Calculated properties

compound  space group  functional  result
YNiAl  P-62m, hexagonal  r2SCAN  energy above hull (E_hull) 8 meV per atom; atomization energy per atom 4.71 eV atom⁻¹; electronic density of states at the Fermi level N(EF) 0.78 per eV per atom; Sommerfeld constant without mass enhancement 5.49 mJ/(mol K²); ρ 5.35 g/cm^3
AcInIO6  P312  r2SCAN  energy above hull (E_hull) 93 meV per atom; atomization energy per atom 4.36 eV atom⁻¹; electronic density of states at the Fermi level N(EF) 0.07 per eV per atom; Sommerfeld constant without mass enhancement 1.53 mJ/(mol K²); ρ 6.68 g/cm^3; ΔEf with SOC -1.656 eV atom⁻¹
Pt2GeSi  Pmc2_1, orthorhombic  r2SCAN  energy above hull (E_hull) 27 meV per atom; atomization energy per atom 5.54 eV atom⁻¹; electronic density of states at the Fermi level N(EF) 0.22 per eV per atom; Sommerfeld constant without mass enhancement 2.08 mJ/(mol K²); ρ 12.91 g/cm^3; ΔEf with SOC -0.536 eV atom⁻¹
Zr4Os2N  Fd-3m, cubic  r2SCAN  energy above hull (E_hull) 32 meV per atom; atomization energy per atom 7.17 eV atom⁻¹; electronic density of states at the Fermi level N(EF) 0.33 per eV per atom; Sommerfeld constant without mass enhancement 5.39 mJ/(mol K²); ρ 10.61 g/cm^3; ΔEf with SOC -0.915 eV atom⁻¹
GdHg  Pm-3m, cubic  r2SCAN  energy above hull (E_hull) 0.0 meV per atom; atomization energy per atom 2.79 eV atom⁻¹; electronic density of states at the Fermi level N(EF) 0.66 per eV per atom; Sommerfeld constant without mass enhancement 3.14 mJ/(mol K²); ρ 11.45 g/cm^3; ΔEf with SOC -0.609 eV atom⁻¹
MgSbH  P2/m, monoclinic  r2SCAN  energy above hull (E_hull) 76 meV per atom; atomization energy per atom 2.41 eV atom⁻¹; electronic density of states at the Fermi level N(EF) 0.16 per eV per atom; Sommerfeld constant without mass enhancement 1.11 mJ/(mol K²); ρ 4.54 g/cm^3; ΔEf with SOC -0.212 eV atom⁻¹
Y6RhS4  Cmcm, orthorhombic  r2SCAN  energy above hull (E_hull) 0.0 meV per atom; atomization energy per atom 5.65 eV atom⁻¹; electronic density of states at the Fermi level N(EF) 0.43 per eV per atom; Sommerfeld constant without mass enhancement 11.1 mJ/(mol K²); ρ 5.09 g/cm^3
Sc5CAs2  Pbam  r2SCAN  energy above hull (E_hull) 25 meV per atom; atomization energy per atom 5.22 eV atom⁻¹; electronic density of states at the Fermi level N(EF) 0.57 per eV per atom; Sommerfeld constant without mass enhancement 10.80 mJ/(mol K²); ρ 4.44 g/cm^3
Rb2PaWO6  Fm-3m, cubic  r2SCAN  energy above hull (E_hull) 88 meV per atom; atomization energy per atom 6.04 eV atom⁻¹; electronic density of states at the Fermi level N(EF) 0.45 per eV per atom; Sommerfeld constant without mass enhancement 10.7 mJ/(mol K²); ρ 7.73 g/cm^3; ΔEf with SOC -2.755 eV atom⁻¹
Y4PdAl3  P4/mmm  r2SCAN  energy above hull (E_hull) 42 meV per atom; atomization energy per atom 4.47 eV atom⁻¹; electronic density of states at the Fermi level N(EF) 0.34 per eV per atom; Sommerfeld constant without mass enhancement 6.40 mJ/(mol K²); ρ 4.92 g/cm^3
V2CrGe6  C222, orthorhombic  r2SCAN  energy above hull (E_hull) 120 meV per atom; atomization energy per atom 4.04 eV atom⁻¹; electronic density of states at the Fermi level N(EF) 0.23 per eV per atom; Sommerfeld constant without mass enhancement 4.86 mJ/(mol K²); ρ 7.49 g/cm^3
CaYbC2Br  P-1, triclinic  r2SCAN  energy above hull (E_hull) 46 meV per atom; atomization energy per atom 5.01 eV atom⁻¹; electronic density of states at the Fermi level N(EF) 0.47 per eV per atom; Sommerfeld constant without mass enhancement 5.50 mJ/(mol K²); ρ 5.39 g/cm^3; ΔEf with SOC -0.871 eV atom⁻¹
La6MgAg5  Immm, orthorhombic  r2SCAN  energy above hull (E_hull) 18 meV per atom; atomization energy per atom 3.53 eV atom⁻¹; electronic density of states at the Fermi level N(EF) 0.80 per eV per atom; Sommerfeld constant without mass enhancement 22.6 mJ/(mol K²); ρ 6.84 g/cm^3
Gd3Ni19B10  C2/m, monoclinic  r2SCAN  energy above hull (E_hull) 20 meV per atom; atomization energy per atom 5.48 eV atom⁻¹; electronic density of states at the Fermi level N(EF) 0.52 per eV per atom; Sommerfeld constant without mass enhancement 39.4 mJ/(mol K²); ρ 8.62 g/cm^3
La2AsSe  I4_1/amd, tetragonal  r2SCAN+rVV10  energy above hull (E_hull) 0.0 meV per atom; atomization energy per atom 5.66 eV atom⁻¹; electronic density of states at the Fermi level N(EF) 0.38 per eV per atom; Sommerfeld constant without mass enhancement 3.56 mJ/(mol K²); ρ 6.23 g/cm^3
NiRh2Pt9  P4/mmm, tetragonal  r2SCAN  energy above hull (E_hull) 11 meV per atom; atomization energy per atom 5.59 eV atom⁻¹; electronic density of states at the Fermi level N(EF) 1.19 per eV per atom; Sommerfeld constant without mass enhancement 33.6 mJ/(mol K²); ρ 18.92 g/cm^3; ΔEf with SOC -0.039 eV atom⁻¹